- Zn<sub>3</sub>TeS<sub>2</sub> (space group Cc): r2SCANh ion-clamped dielectric constant 6.01, frequency of the lowest Γ-point optical mode 59 cm⁻¹, highest Γ-point phonon frequency including LO–TO splitting 335 cm⁻¹
- barium manganese tantalum oxide (Ba<sub>2</sub>MnTaO<sub>6</sub>) (space group I4/mmm): hybrid DFT (HSE06) ion-clamped dielectric constant 4.72, refractive index 2.17, double refraction 0.147, below-gap reflectance 0.136, electronic dipole polarizability 17.8 Å³ per formula unit
- potassium gadolinium fluoride (K<sub>2</sub>GdF<sub>5</sub>) (space group Pnma): r2SCAN and HSE06 ion-clamped dielectric constant 2.08, ionic dielectric constant 4.47, refractive index 1.44, double refraction 0.015, below-gap reflectance 0.033, electronic dipole polarizability 8.25 Å³ per formula unit
- Ni(BF<sub>4</sub>)F (space group C2/c): r2SCAN+U and HSE06 ion-clamped dielectric constant 2.00, ionic dielectric constant 1.94, refractive index 1.41, double refraction 0.041, below-gap reflectance 0.029, electronic dipole polarizability 4.83 Å³ per formula unit
- manganese scandium fluoride (MnScF<sub>7</sub>) (space group P2<sub>1</sub>): r2SCAN+U and HSE06 ion-clamped dielectric constant 2.65, ionic dielectric constant 7.06, refractive index 1.63, double refraction 0.029, below-gap reflectance 0.057, electronic dipole polarizability 9.14 Å³ per formula unit
- barium strontium gold antimonide (BaSrAuSb) (space group F-43m): hybrid DFT (HSE06) ion-clamped dielectric constant 16.4, refractive index 4.06, double refraction 0.000, below-gap reflectance 0.365, electronic dipole polarizability 25.9 Å³ per formula unit
- LiLa<sub>2</sub>HO<sub>3</sub> (space group Immm): hybrid DFT (HSE06) ion-clamped dielectric constant 4.66, refractive index 2.16, double refraction 0.112, below-gap reflectance 0.135, electronic dipole polarizability 11.4 Å³ per formula unit
- GdCuO2 (space group R-3m): r2SCAN and HSE06 ion-clamped dielectric constant 4.16, ionic dielectric constant 6.74, refractive index 2.04, double refraction 0.141, below-gap reflectance 0.117, electronic dipole polarizability 7.84 Å³ per formula unit
- In<sub>2</sub>MoSbO<sub>8</sub> (space group Cmmm): hybrid DFT (HSE06) ion-clamped dielectric constant 4.63, refractive index 2.15, double refraction 0.314, below-gap reflectance 0.134, electronic dipole polarizability 19.1 Å³ per formula unit
- AlF3 (space group Pm-3m): DFT (r2SCAN) ion-clamped dielectric constant 1.85, ionic dielectric constant 2.76, refractive index 1.36, double refraction 0.000, below-gap reflectance 0.023, electronic dipole polarizability 2.46 Å³ per formula unit [experiment: AlF3 (R-3c): refractive index 1.38 (at 589 nm)]
- Al3BC (space group P63/mmc): hybrid DFT (HSE06) ion-clamped dielectric constant 10.3, refractive index 3.21, double refraction 0.405, below-gap reflectance 0.276, electronic dipole polarizability 10.9 Å³ per formula unit
- Ag2MgSnSe4 (space group I-42m): r2SCAN and r2SCAN+rVV10 ion-clamped dielectric constant 7.60, ionic dielectric constant 2.33, refractive index 2.76, double refraction 0.097, below-gap reflectance 0.219, electronic dipole polarizability 35.4 Å³ per formula unit
- potassium tetrafluoroaurate (KAuF<sub>4</sub>) (space group I4/mcm): DFT (r2SCAN) ion-clamped dielectric constant 2.28, ionic dielectric constant 1.93, refractive index 1.51, double refraction 0.043, below-gap reflectance 0.041, electronic dipole polarizability 7.31 Å³ per formula unit
- MgScVS4 (space group Imma): r2SCAN and PBEsol+U ion-clamped dielectric constant 7.41, ionic dielectric constant 7.13, refractive index 2.72, double refraction 0.087, below-gap reflectance 0.214, electronic dipole polarizability 23.3 Å³ per formula unit
- CrF3 (space group R-3c): hybrid DFT (HSE06) ion-clamped dielectric constant 2.58, refractive index 1.61, double refraction 0.027, below-gap reflectance 0.054, electronic dipole polarizability 3.82 Å³ per formula unit [experiment: refractive index 1.568 (at 589 nm, middle principal value)]
- In2CrZr2S6 (space group C2/m): r2SCAN+U+rVV10 and PBEsol+U (remark: has imaginary modes) ion-clamped dielectric constant 13.7, refractive index 3.70, double refraction 0.557, below-gap reflectance 0.330, electronic dipole polarizability 49.7 Å³ per formula unit, highest polar longitudinal optical phonon frequency 337 cm⁻¹
- Ga2Te3 (space group Cc): r2SCAN and r2SCAN+rVV10 ion-clamped dielectric constant 9.94, ionic dielectric constant 3.28, refractive index 3.15, double refraction 0.146, below-gap reflectance 0.269, electronic dipole polarizability 27.9 Å³ per formula unit
- scheelite-type yttrium orthovanadate (space group I4<sub>1</sub>/a): hybrid DFT (HSE06) ion-clamped dielectric constant 4.28, refractive index 2.07, double refraction 0.083, below-gap reflectance 0.121, electronic dipole polarizability 8.83 Å³ per formula unit [experiment: YVO4 (I41/amd): size of the birefringence 0.2268 (single crystal, at 589 nm, positive uniaxial); YVO4 (tetragonal, I41/amd): refractive index 2.1 (single crystal, average index)]
- rock-salt cesium bromide: r2SCAN and r2SCAN+rVV10 ion-clamped dielectric constant 2.50, ionic dielectric constant 2.36, refractive index 1.58, double refraction 0.000, below-gap reflectance 0.051, electronic dipole polarizability 7.49 Å³ per formula unit [experiment: CsBr (Pm-3m): electronic permittivity 2.83, refractive index 1.669 (n infinity, electronic limit, no wavelength)]
- BaCaLaSbO6 (space group P-1): DFT (r2SCAN) ion-clamped dielectric constant 3.90, ionic dielectric constant 19.7, refractive index 1.98, double refraction 0.032, below-gap reflectance 0.107, electronic dipole polarizability 17.9 Å³ per formula unit
- ZnAl4S7 (space group Pmn21): r2SCAN and r2SCAN+rVV10 ion-clamped dielectric constant 4.10, ionic dielectric constant 2.19, refractive index 2.03, double refraction 0.087, below-gap reflectance 0.115, electronic dipole polarizability 35.1 Å³ per formula unit
- Sr2VS4 (space group P21/m): r2SCAN+rVV10 and HSE06 ion-clamped dielectric constant 5.30, refractive index 2.30, double refraction 0.162, below-gap reflectance 0.156, electronic dipole polarizability 24.3 Å³ per formula unit, highest polar longitudinal optical phonon frequency 501 cm⁻¹
- digallium pentatelluride (Ga<sub>2</sub>Te<sub>5</sub>) (space group C2/m): r2SCAN and r2SCAN+rVV10 ion-clamped dielectric constant 12.2, ionic dielectric constant 18.2, refractive index 3.50, double refraction 1.150, below-gap reflectance 0.309, electronic dipole polarizability 42.2 Å³ per formula unit
- aluminum molybdenum oxide (AlMoO<sub>3</sub>) (space group P2<sub>1</sub>/m): r2SCAN+U and HSE06 ion-clamped dielectric constant 3.95, ionic dielectric constant 4.30, refractive index 1.99, double refraction 0.281, below-gap reflectance 0.109, electronic dipole polarizability 7.06 Å³ per formula unit
- BSO<sub>4</sub>F (space group P3): DFT (r2SCAN) ion-clamped dielectric constant 2.21, frequency of the lowest Γ-point optical mode -73 cm⁻¹, highest Γ-point phonon frequency including LO–TO splitting 1456 cm⁻¹
- cesium platinum sulfide (CsPtS<sub>2</sub>) (space group Cmcm): r2SCAN+rVV10 shifted to the HSE06 gap ion-clamped dielectric constant 14.3, static electronic birefringence 3.733, refractive-index anisotropy at 589 nm 2.347, absorption threshold for vertical transitions at α = 1 μm⁻¹ 0.82 eV
- cesium copper sulfide (CsCuS<sub>4</sub>) (space group P2<sub>1</sub>2<sub>1</sub>2<sub>1</sub>): r2SCAN and r2SCAN+rVV10 ion-clamped dielectric constant 5.04, ionic dielectric constant 1.83, refractive index 2.25, double refraction 0.652, below-gap reflectance 0.147, electronic dipole polarizability 20.9 Å³ per formula unit
- Li<sub>4</sub>Be<sub>3</sub>(PO<sub>4</sub>)<sub>3</sub>Br sodalite: DFT (r2SCAN) ion-clamped dielectric constant 2.47, ionic dielectric constant 2.61, refractive index 1.57, double refraction 0.000, below-gap reflectance 0.049, electronic dipole polarizability 20.6 Å³ per formula unit
- Mg<sub>3</sub>AsP (space group P2<sub>1</sub>/m): hybrid DFT (HSE06) ion-clamped dielectric constant 6.38, refractive index 2.53, double refraction 0.105, below-gap reflectance 0.187, electronic dipole polarizability 18.7 Å³ per formula unit
- AlSnSbO<sub>6</sub> (space group P-31c): DFT (r2SCAN) ion-clamped dielectric constant 3.92, ionic dielectric constant 7.27, refractive index 1.98, double refraction 0.052, below-gap reflectance 0.108, electronic dipole polarizability 11.3 Å³ per formula unit
- BaCaMn2O5 (space group P4/mmm): r2SCAN+U and HSE06 ion-clamped dielectric constant 4.95, ionic dielectric constant 12.1, refractive index 2.22, double refraction 0.179, below-gap reflectance 0.144, electronic dipole polarizability 15.2 Å³ per formula unit
- AgCuCdSiTe<sub>4</sub> (space group I-4): r2SCAN and r2SCAN+rVV10 ion-clamped dielectric constant 10.3, ionic dielectric constant 2.13, refractive index 3.20, double refraction 0.065, below-gap reflectance 0.275, electronic dipole polarizability 42.1 Å³ per formula unit